Computed values

| Formula | Symmetry | System | Theory | Remark | Surface ionization potential [eV] |
|---|---|---|---|---|---|
| Cs2WO2F4(010) surface | C2/m | 12.3 Å thin film | PBEsol | - | 5.69 |
| melilite-type Ba2CoGe2O7(110) surface | - | top layer GeO, then 2 O, from the bulk band edges | r2SCAN+U | - | 5.64 |
| La2Si3O9(100) surface | C2/m | top layer O, then LaO, from the bulk band edges | r2SCAN | - | 6.39 |
| Sr3CaIrO6(02-21) surface | R-3c | top layer O, then SrCaO (out of SrCaO2) and O, from the bulk band edges | HSE06 | - | 3.62 |
| Fe3InO6(111) surface | Ia-3 | - | r2SCAN+U | - | 6.27 |
| La3AlO6 | Cmc21 | (130) surface, ending in O over La, from the bulk band edges | r2SCAN | - | 4.88 |
| KICl2(11-20) surface | P63/mmc | 10.0 Å thin film | LDA | - | 5.83 |
| LaSb3O9 | Cmcm | (100) surface, ending in 2 O over LaSb3O5, from the bulk band edges | HSE06 | - | 8.65 |
| ScOI(100) surface | C2/m | top layer I, then I and 2 Sc, from the bulk band edges | HSE06 | - | 6.34 |
| AgCuPO4(102) surface | Pbca | top layer AgO, then half a plane of O, half a plane of O, P, Cu, PO and 2 O, from the bulk band edges | r2SCAN | - | 6.96 |
| PbNb2O6(0001) surface | P-3 | - | r2SCAN | - | 5.76 |
| Cu2MgIn2S5(20-1) surface | Cm | top layer half a plane of Cu, then S, from the bulk band edges | HSE06 | - | 6.48 |
| LiFeP2O7(011) surface | P-1 | - | r2SCAN+U | - | 8.24 |
| Al2C | P63/mmc | (11-20) surface, 9.3 Å film | rVV10 | - | 4.21 |
| beta-FeP4 | C2/c | (001) surface, ending in P over P and Fe, from the bulk band edges | HSE06 | - | 6.23 |
| CaZn2F6 | P-31m | (10-10) surface, ending in half a plane of CaF2 over Zn, from the bulk band edges | HSE06 | - | 9.46 |
| monoclinic Y2O3(20-1) surface | - | top layer O, then O and 2 Y, from the bulk band edges | HSE06 | - | 7.23 |
| ordered ZnTe0.5Se0.5(11-20) surface | P3m1 | top layer Zn2TeSe, then Zn2TeSe, from the bulk band edges | r2SCAN+rVV10 | - | 5.24 |
| RbHoSe2(10-14) surface | R-3m | top layer Se, then RbHo, from the bulk band edges | r2SCAN+rVV10 | 4f levels left out | 4.76 |
| Cs2NiAs2(001) surface | Pmma | ISPIN = 1 | r2SCAN | - | 1.36 |
| K2MnS2(110) surface | Ibam | top layer K, then S, from the bulk band edges | r2SCAN+rVV10 | - | 2.48 |
| SrMgF4 | Cmc21 | (110) surface, ending in F over Sr, from the bulk band edges | r2SCAN | - | 7.86 |
| Zn3In2O6 | P21/m | (001) surface, ending in 3 O over 3 Zn, from the bulk band edges | r2SCAN | - | 6.40 |
| AgMg2InSe4(001) surface | Cm | top layer Se, then Mg, from the bulk band edges | HSE06 | - | 6.70 |
| MgGa2SnN4(101) surface | I-42m | top layer half a plane of Mg, then N, from the bulk band edges | r2SCAN | - | 5.52 |
| MgZn2N2 | P-3m1 | (11-20) surface, 9.9 Å film | LDA | - | 4.70 |
| rock-salt MnSe(311) surface | - | top layer half a plane of Se, then Mn, from the bulk band edges | r2SCAN | - | 5.21 |
| NiV4S8 | C2/m | (20-1) surface, ending in S over 2 S, S and 3 V, from the bulk band edges | r2SCAN | - | 6.08 |
| Ca5Ga2Sb6(010) surface | Pbam | top layer half a plane of Ca, then Ca and Sb, from the bulk band edges | r2SCAN+rVV10 | - | 3.06 |
| Ba4P2O(010) surface | Cmce | top layer Ba, then P, from the bulk band edges | r2SCAN+rVV10 | - | 3.19 |
| NiPt4S5(105) surface | P42/mmc | ISPIN = 1 | r2SCAN | - | 5.54 |
| Li2ZnSnTe4 | I-42m | (101) surface | r2SCAN | - | 5.47 |